DFT results

Q: What does PBE give for NbSi₃C₄ [P3m1]?
A: The unit cell volume is 182.8 Å³ and the number of formula units Z is 2.

Task: estimate the r2SCAN+D3(BJ) result for YInSe₃ [R3m].
Answer: unit cell volume (hexagonal axes) 429.5 Å³ and number of atoms in the cell 15

Q: What does PET-OMAD-S (machine-learned potential) give for TiSnS4 [Imma]?
A: The unit cell volume is 505.3 Å³ and the number of atoms in the cell is 24.

Task: estimate the r2SCAN result for V₉Cr₃Cu₃Ga₄SiC₄ [R3].
Answer: unit cell volume (hexagonal axes, Z = 3) 830.9 Å³ and volume per atom 11.54 Å³

Q: What does PET-OMat-S (machine-learned potential) give for Co₂AlGa [P4/mmm]?
A: The unit cell volume is 47.06 Å³ and the number of atoms in the cell is 4.

Task: estimate the PBE result for Sc₂In₃BN₆ [Cm].
Answer: unit cell volume 330.5 Å³ and number of formula units Z 2

Task: estimate the HSE06 result for Cu₃GeN [Pm3̄m].
Answer: unit cell volume 63.05 Å³, number of formula units Z 1 and volume per atom 12.61 Å³

Q: What does MACE-MPA-0 (machine-learned potential) give for Cs3AuBr2 [Immm]?
A: The unit cell volume is 589.1 Å³ and the number of formula units Z is 2.

Task: estimate the PBEsol result for Sc₂GeSe [Pmmm].
Answer: unit cell volume (4 atoms) 79.82 Å³ and volume per atom 19.96 Å³

Q: What does r2SCAN give for TmCrGe [P6̄m2]?
A: The unit cell volume (Z = 1) is 60.27 Å³ and the volume per atom is 20.09 Å³.

Q: What does r2SCAN give for Rh₃Sn [I4/mmm]?
A: The unit cell volume (8 atoms) is 120.8 Å³ and the volume per atom is 15.10 Å³.

Task: estimate the r2SCAN+rVV10 result for Mn₅O₈ [C2/m].
Answer: unit cell volume (26 atoms) 264.9 Å³ and volume per atom 10.19 Å³

Q: What does PBEsol give for NaLiSeO4 [I-4]?
A: The unit cell volume (14 atoms) is 210.0 Å³.

Q: What does r2SCAN give for SnZrO₃ [P4mm]?
A: The unit cell volume is 72.41 Å³ and the number of atoms in the cell is 5.

Q: What does r2SCAN give for LaNbReO₆ [C2/m]?
A: The unit cell volume (Z = 4) is 489.6 Å³.

Task: estimate the SevenNet-0 (machine-learned potential) result for BaMn₂Ge₂ [I4/mmm] (remark: doubtful: it relaxed to a cell whose proportions differ from the given one's by over 8%).
Answer: unit cell volume 220.9 Å³ and number of atoms in the cell 10

Task: estimate the PET-OMat-S (machine-learned potential) result for TaCoNi₂Si₅ [Imm2].
Answer: unit cell volume 250.1 Å³, number of formula units Z 2 and volume per atom 13.89 Å³

Task: estimate the r2SCAN result for Na₂PdPtH₆ [Fm3̄m].
Answer: unit cell volume 374.0 Å³ and number of formula units Z 4

Q: What does r2SCAN give for Rb2PbO3 [Pnma]?
A: The unit cell volume is 488.8 Å³ and the number of formula units Z is 4.

Q: What does HSE06 give for Sc₂FeGa₄Ge₂ [I4/mmm]?
A: The unit cell volume (18 atoms) is 306.8 Å³.

Q: What does MACE-MPA-0 (machine-learned potential) give for KCaBiI₆ [P312]?
A: The unit cell volume (9 atoms) is 442.6 Å³.

Task: estimate the PBEsol result for In₃Ga₄P₇ [R3m].
Answer: unit cell volume (hexagonal axes) 938.1 Å³ and number of formula units Z 3

Q: What does PBE give for HfSiZrTiO₈ [Pmm2]?
A: The unit cell volume (12 atoms) is 214.4 Å³.

Q: What does r2SCAN give for KHgPb [P63/mmc]?
A: The unit cell volume (Z = 2) is 193.0 Å³.

Q: What does vdW-DF3-opt2 give for potassium cadmium cyanide [Fd3̄m]?
A: The unit cell volume (88 atoms) is 2084 Å³ and the volume per atom is 23.68 Å³.

Q: What does r2SCAN give for X2-scandium monosilicate [C2/c]?
A: The unit cell volume is 750.1 Å³ and the number of formula units Z is 8.

Task: estimate the HSE06+D3(BJ) result for TeAt [P-1].
Answer: unit cell volume (Z = 2) 174.8 Å³

Task: estimate the r2SCAN result for Li₂MgTi₂N₄ [P4̄m2].
Answer: unit cell volume (Z = 1) 99.18 Å³

Q: What does PBE+U give for MgCrVO₅ [C2/c]?
A: The unit cell volume is 363.8 Å³ and the number of atoms in the cell is 32.

Task: estimate the LDA result for HfTiTe₆ [Pm].
Answer: unit cell volume 210.1 Å³ and number of atoms in the cell 8

Task: estimate the PBE result for orthorhombic perovskite calcium zirconium trioxide.
Answer: unit cell volume (Z = 4) 262.8 Å³

Q: What does rVV10 give for La₂InSbTe₆ [Cm]?
A: The unit cell volume is 752.2 Å³ and the number of atoms in the cell is 20.